- HfPtGe in Pnma: r²SCAN unit cell volume 201.5 Å³, number of atoms in the cell 12
- HfIr₂Si₂ in I4/mmm: r²SCAN unit cell volume 153.1 Å³, number of formula units Z 2
- Sn2TeSe6 in P-31m: rVV10 cell volume V (9 atoms) 249.0 Å³
- Cs2ReCl6 in Fm-3m: r²SCAN unit-cell volume (Z = 4) 1108 Å³
- CaCu₂O₃ in Cmmm: LDA cell volume V (Z = 2) 135.8 Å³
- LiNbIrAl in F-43m: r²SCAN unit cell volume 231.4 Å³, number of formula units Z 4
- BrK₃Te in R3̄: r²SCAN cell volume V (hexagonal axes, Z = 6) 1414 Å³, volume per atom 47.12 Å³
- AlGa₅Mg₆ in Immm: MACE-MPA-0 (machine-learned potential) conventional cell volume (24 atoms) 464.4 Å³
- LiCl in P63mc: SevenNet-l3i5 (machine-learned potential) unit-cell volume (Z = 2) 84.68 Å³, volume per atom 21.17 Å³
- CoMnNi₅Pt in Immm: PBEsol volume of the conventional unit cell 362.4 Å³, number of formula units Z 4
- rock-salt ScP in Fm-3m: GAM unit cell volume (Z = 4) 148.0 Å³, volume per atom 18.49 Å³
- BaCu2Ni in R3m: r²SCAN volume of the conventional unit cell (hexagonal axes, 12 atoms) 246.2 Å³